First-principles data

## tetragonal anhydrous cadmium sulfate (I41/amd, #141)
DFT (r2SCAN) results
total spin moment per formula unit: 0.00 μB

## PrPt2 (Fd-3m)
DFT (r2SCAN) results
remark: 4f moments left out
total spin moment per formula unit: 0.00 μB

## tetragonal Ti6PdZn (P4mm, #99)
r2SCAN+rVV10 results
total spin moment per formula unit: 0.00 μB

## monoclinic SbC2F3 (Pm, #6)
r2SCAN+rVV10 results
total spin moment per formula unit: 0.00 μB

## trigonal VGaB2 (P3m1, #156)
DFT (r2SCAN) results
total spin moment per formula unit: 0.00 μB

## rhombohedral NdBN2 (R-3c, #167)
DFT (r2SCAN) results
remark: 4f moments left out
total spin moment per formula unit: 0.00 μB

## orthorhombic P4S (Pmmn, #59)
r2SCAN+rVV10 results
total spin moment per formula unit: 0.00 μB

## hexagonal La2RhSi3 (P6/mmm, #191)
DFT (r2SCAN) results
total spin moment per formula unit: 0.00 μB